compound  symmetry  case  expt.  functional  result
HfNbO₄  #109  -  -  PBEsol+DMFT  electronic heat capacity coefficient 25.188 mJ/(mol K²)
Ir2TiGe  I4/mmm  -  -  r2SCAN  energy above hull (E_hull) 50 meV/atom; cohesive energy 6.39 eV atom⁻¹; total density of states (TDOS) at EF 0.15 per eV per atom; unrenormalised electronic heat capacity coefficient 1.40 mJ/(mol K²); D_calc 14.57 g/cm^3; ΔHf (incl. SOC) -0.666 eV atom⁻¹
V₂AlC MAX phase  -  -  Sommerfeld coefficient 9.08 mJ/(mol K²) (MAX phase, low-temperature heat capacity)  r2SCAN+DMFT at 600 K with a fixed double counting  smaller of the magnetic-ion shares of the valence and conduction band edge states in DMFT, taken as 0 when no gap exists or a wide band sets it 0.00 %; electronic heat capacity coefficient by DMFT 6.96 mJ/(mol K²)
Na2LuMoO4(PO4)  Ibca  -  -  r2SCAN  S_vib(50 K) 38 J/(mol K); S_vib(100 K) 99 J/(mol K); S_vib(200 K) 211 J/(mol K); S_vib(298 K) 298 J/(mol K); S_vib(600 K) 485 J/(mol K); S_vib(1000 K) 640 J/(mol K)
Li₃Sc(BO₃)₂  #14  -  -  r2SCAN  heat capacity at 50 K and constant volume 14 J/(mol K); heat capacity at 100 K and constant volume 61 J/(mol K); heat capacity at 200 K and constant volume 143 J/(mol K); heat capacity at 298 K and constant volume 191 J/(mol K); heat capacity at 600 K and constant volume 257 J/(mol K); heat capacity at 1000 K and constant volume 281 J/(mol K)
MgVF4  Cmmm  -  -  r2SCAN+U  heat capacity at 50 K and constant volume 14.4 J/(mol K); heat capacity at 100 K and constant volume 49.8 J/(mol K); heat capacity at 200 K and constant volume 100.2 J/(mol K); heat capacity at 298 K and constant volume 123.0 J/(mol K); heat capacity at 600 K and constant volume 142.2 J/(mol K); heat capacity at 1000 K and constant volume 147.0 J/(mol K)
ErAgW2O8  C2/m  -  -  r2SCAN  S_vib(50 K) 31 J/(mol K); S_vib(100 K) 86 J/(mol K); S_vib(200 K) 188 J/(mol K); S_vib(298 K) 271 J/(mol K); S_vib(600 K) 449 J/(mol K); S_vib(1000 K) 593 J/(mol K)
Tb₃Zn₁₁  #71  -  -  r2SCAN  energy above hull (E_hull) 0.0 meV/atom; total density of states (TDOS) at EF 0.41 per eV per atom; unrenormalised electronic heat capacity coefficient 13.4 mJ/(mol K²); D_calc 8.14 g/cm^3
Cs₃AgSn₂Cl₉  #164  -  -  r2SCAN+rVV10  energy above hull (E_hull) 54 meV/atom; cohesive energy 3.27 eV atom⁻¹; total density of states (TDOS) at EF 0.24 per eV per atom; unrenormalised electronic heat capacity coefficient 8.5 mJ/(mol K²); D_calc 3.86 g/cm^3; ΔHf (incl. SOC) -1.646 eV atom⁻¹
Ta6FeBi2  P-62m  -  -  PBEsol+DMFT  electronic heat capacity coefficient 14.292 mJ/(mol K²)
Ag₂Au₃Zn₂  #12  -  -  r2SCAN  energy above hull (E_hull) 43 meV/atom; cohesive energy 2.83 eV atom⁻¹; total density of states (TDOS) at EF 0.24 per eV per atom; unrenormalised electronic heat capacity coefficient 3.99 mJ/(mol K²); D_calc 13.48 g/cm^3; ΔHf (incl. SOC) -0.126 eV atom⁻¹
YMg3Ag4  P4/mmm  -  -  r2SCAN  energy above hull (E_hull) 38 meV/atom; cohesive energy 2.81 eV atom⁻¹; total density of states (TDOS) at EF 0.42 per eV per atom; unrenormalised electronic heat capacity coefficient 7.92 mJ/(mol K²); D_calc 6.23 g/cm^3
SrYCuS₃  #62  -  -  r2SCAN  heat capacity at 50 K and constant volume 39.6 J/(mol K); heat capacity at 100 K and constant volume 88.8 J/(mol K); heat capacity at 200 K and constant volume 127.8 J/(mol K); heat capacity at 298 K and constant volume 139.2 J/(mol K); heat capacity at 600 K and constant volume 147.0 J/(mol K); heat capacity at 1000 K and constant volume 148.8 J/(mol K)
La5Mg8Ge8  C2/m  -  -  r2SCAN  energy above hull (E_hull) 1 meV/atom; cohesive energy 3.76 eV atom⁻¹; total density of states (TDOS) at EF 0.26 per eV per atom; unrenormalised electronic heat capacity coefficient 12.6 mJ/(mol K²); D_calc 4.80 g/cm^3
LaNiSb  #187  -  -  r2SCAN  energy above hull (E_hull) 69 meV/atom; cohesive energy 4.66 eV atom⁻¹; total density of states (TDOS) at EF 0.55 per eV per atom; unrenormalised electronic heat capacity coefficient 3.87 mJ/(mol K²); D_calc 7.40 g/cm^3; ΔHf (incl. SOC) -0.954 eV atom⁻¹
Ti₈CoZn₃  #123  shear strain of +1.5% between the [110] and [001] directions  -  PBEsol+DMFT  electronic heat capacity coefficient 32.05 mJ/(mol K²)